{"formula": "Pt2Te3", "sg": "R-3m", "xc": "r2SCAN+rVV10", "cell volume V (hexagonal axes, 30 atoms) [Å³]": 720.0, "volume per atom [Å³]": 24.00}
{"formula": "Zr4C3N", "sg": "R-3m", "xc": "SevenNet-l3i5 (machine-learned potential)", "cell volume V (hexagonal axes, Z = 3) [Å³]": 311.7, "volume per atom [Å³]": 12.99}
{"formula": "hexagonal close-packed La", "xc": "r2SCAN+rVV10", "cell volume V [Å³]": 74.23, "number of atoms in the cell": 2, "volume per atom [Å³]": 37.11}
{"formula": "PbSiC2", "sg": "P3m1", "xc": "PET-MAD-S 1.6 (machine-learned potential)", "cell volume V [Å³]": 113.5, "number of formula units Z": 2}
{"formula": "SnHfSe4", "sg": "P-42c", "xc": "SevenNet-l3i5 (machine-learned potential)", "cell volume V (Z = 2) [Å³]": 407.2}
{"formula": "BaLaZn4", "sg": "P6/mmm", "xc": "rev-vdW-DF2", "cell volume V (6 atoms) [Å³]": 150.0}
{"formula": "AlPO4", "sg": "C2/m", "xc": "r2SCAN+rVV10", "cell volume V [Å³]": 343.9, "number of formula units Z": 4}
{"formula": "Ca2SiB7", "sg": "Pmc21", "xc": "r²SCAN", "cell volume V [Å³]": 231.0, "number of formula units Z": 2}
{"formula": "PbNb2O6", "sg": "C2/m", "xc": "PBEsol+U", "cell volume V [Å³]": 264.2, "number of formula units Z": 2}
{"formula": "RbAgAu2Se2", "sg": "C2/m", "xc": "SG4", "cell volume V (Z = 2) [Å³]": 345.7, "volume per atom [Å³]": 28.81}
{"formula": "Ti3TaW4", "sg": "Cmm2", "xc": "PET-OMAD-S (machine-learned potential)", "cell volume V (Z = 2) [Å³]": 255.0}
{"formula": "AgAu3Cd2O8", "sg": "P-1", "xc": "MACE-MPA-0 (machine-learned potential)", "cell volume V (14 atoms) [Å³]": 186.7}
{"formula": "Ba2Ca3Mg2", "sg": "I4/mmm", "xc": "r2SCAN+rVV10", "cell volume V [Å³]": 586.9, "number of formula units Z": 2}
{"formula": "NiAl5", "sg": "P2/m", "xc": "EAM (force field)", "cell volume V (Z = 1) [Å³]": 88.50}
{"formula": "CsRb2Au3Bi2", "sg": "R-3m", "xc": "optPBE-vdW", "cell volume V (hexagonal axes, 24 atoms) [Å³]": 873.7}
{"formula": "C18H10F4I2OS", "sg": "P-1", "xc": "r2SCAN+rVV10", "cell volume V (Z = 2) [Å³]": 895.0}